DFT results

At the r2SCAN+rVV10 level, CsGa19Ge17Te18 (R3m) shows a conventional cell volume (hexagonal axes) of 5399 Å³ and a number of atoms in the cell of 165.
At the DFT (PBE) level, NiRuGa2 (Fm-3m) shows a conventional cell volume (16 atoms) of 211.7 Å³.
According to r2SCAN meta-GGA, Mn2IrBe3 (P63/mmc) has a conventional cell volume of 134.5 Å³ and a number of formula units Z of 2.
According to DFT (PBEsol), Zr2ScRhCu2Al3 (Amm2) has a conventional cell volume (18 atoms) of 297.2 Å³.
According to PET-OMat-S (machine-learned potential), Na3InP2 (Ibam) has a conventional cell volume (24 atoms) of 613.7 Å³.
At the r2SCAN+U+rVV10 level, Mn3TeO8 (C2/m) shows a conventional cell volume (Z = 2) of 254.4 Å³.
At the r2SCAN meta-GGA level, Mn5Ga2Ge (I-4m2) (remark: not the ground state) shows a conventional cell volume (16 atoms) of 223.9 Å³ and a volume per atom of 13.99 Å³.
At the rVV10 level, WSnS2Se2 (P-3m1) shows a conventional cell volume of 135.2 Å³, a number of formula units Z of 1 and a volume per atom of 22.53 Å³.
At the r2SCAN+D3(BJ) level, monoclinic benzene (C6H6) (P21/c) shows a conventional cell volume (24 atoms) of 219.9 Å³.
At the DFT (PBEsol) level, HfZrN2 (P-6m2) shows a conventional cell volume of 46.27 Å³ and a number of formula units Z of 1.
According to r2SCAN meta-GGA, La6Pt2In (C2/m) has a conventional cell volume of 537.5 Å³, a number of atoms in the cell of 18 and a volume per atom of 29.86 Å³.
According to sX-LDA, LiCdInSe3 (P1) has a conventional cell volume (Z = 1) of 154.7 Å³ and a volume per atom of 25.78 Å³.
According to r2SCAN meta-GGA, Pb4CdSnS6 (P-3m1) has a conventional cell volume of 301.9 Å³ and a number of formula units Z of 1.
At the DFT-LDA level, Cd3Ga2O6 (R3m) shows a conventional cell volume (hexagonal axes) of 423.9 Å³ and a number of atoms in the cell of 33.
At the r2SCAN+U+rVV10 level, Rb2MnMoBr6 (P2/c) shows a conventional cell volume (20 atoms) of 634.6 Å³.
According to GFN1-xTB (tight binding), AlB3N4 (Imm2) (remark: doubtful: it relaxed to a cell whose proportions differ from the given one's by over 8%) has a conventional cell volume of 184.8 Å³ and a number of atoms in the cell of 16.
At the PET-MAD-S 1.6+D3(BJ) (machine-learned potential) level, Ca2CdSnF8 (P4mm) shows a conventional cell volume (12 atoms) of 170.9 Å³.
At the MACE-MPA-0 (machine-learned potential) level, Sc3Ni (Cmcm) shows a conventional cell volume of 328.4 Å³ and a number of atoms in the cell of 16.
According to OFR2, BaCdLa2O5 (Immm) has a conventional cell volume (18 atoms) of 301.2 Å³.
According to SevenNet-0 (machine-learned potential), W2CoPd4Cu (P4/mmm) has a conventional cell volume of 114.3 Å³ and a number of formula units Z of 1.
At the HSEsol level, NaAgGa2Te4 (I-4m2) shows a conventional cell volume (Z = 2) of 478.2 Å³.
At the r2SCAN meta-GGA level, CuBe2AlS4 (Pmn21) shows a conventional cell volume (Z = 2) of 261.9 Å³.
According to MACE-MPA-0 (machine-learned potential), MgRhCoSi (F-43m) has a conventional cell volume of 203.3 Å³ and a number of formula units Z of 4.
At the DFT (PBEsol) level, KLiH2S2 (P-4m2) shows a conventional cell volume of 115.5 Å³, a number of atoms in the cell of 6 and a volume per atom of 19.26 Å³.